{"formula": "CaGeN2", "sg": "R-3m", "xc": "DFT (PBEsol)", "lowest optical-branch frequency at the BZ center (negative for an imaginary mode) [1/cm]": 125.7, "orientationally averaged electronic relative permittivity ε_r,∞": 5.331, "mean long-wavelength refractive index": 2.309}
{"formula": "tetragonal Hg4SeTe3", "sg": "No. 115", "xc": "Stillinger-Weber (force field)", "lowest optical-branch frequency at the BZ center (negative for an imaginary mode) [1/cm]": 36.52}
{"formula": "cubic NbW3", "sg": "No. 221", "xc": "DFT (PBE)", "lowest optical-branch frequency at the BZ center (negative for an imaginary mode) [1/cm]": 96.73}
{"formula": "cubic WPdSi", "sg": "No. 216", "xc": "DFT (PBEsol)", "lowest optical-branch frequency at the BZ center (negative for an imaginary mode) [1/cm]": 171.5}
{"formula": "tetragonal tantalum arsenide (TaAs)", "sg": "No. 109", "case": "-0.75% biaxial strain in the (001) plane", "xc": "DFT (PBE)", "lowest optical-branch frequency at the BZ center (negative for an imaginary mode) [1/cm]": 121.0}
{"formula": "cubic lithium sulfide", "case": "+3% biaxial strain in the (110) plane, other dimensions held", "xc": "DFT (PBEsol)", "lowest optical-branch frequency at the BZ center (negative for an imaginary mode) [1/cm]": 283.9}
{"formula": "tetragonal Ti2VCN2", "sg": "No. 139", "xc": "PET-MAD-S 1.6 (machine-learned potential)", "lowest optical-branch frequency at the BZ center (negative for an imaginary mode) [1/cm]": 174.4}
{"formula": "CsK2Sb", "sg": "Fm-3m", "case": "at 1.5 GPa", "xc": "DFT (PBEsol)", "lowest optical-branch frequency at the BZ center (negative for an imaginary mode) [1/cm]": 59.51, "average κ_L at 300 K [W/m-K]": 0.637, "directionally averaged lattice thermal conductivity at 300 K without isotope scattering [W/m-K]": 0.639}
{"formula": "cubic titanium carbide", "case": "-0.8% biaxial strain in the (110) plane", "xc": "PET-OMAD-S (machine-learned potential)", "lowest optical-branch frequency at the BZ center (negative for an imaginary mode) [1/cm]": 511.4}
{"formula": "AuCd", "sg": "P63/mmc", "case": "on the lattice of AuSn", "xc": "SevenNet-l3i5 (machine-learned potential)", "lowest optical-branch frequency at the BZ center (negative for an imaginary mode) [1/cm]": 61.57}
{"formula": "tetragonal Al2N", "sg": "No. 141", "xc": "DFT (PBEsol)", "lowest optical-branch frequency at the BZ center (negative for an imaginary mode) [1/cm]": 158.6}
{"formula": "hexagonal cesium peroxide (CsO)", "sg": "No. 194", "xc": "DFT (PBEsol)", "lowest optical-branch frequency at the BZ center (negative for an imaginary mode) [1/cm]": 36.94}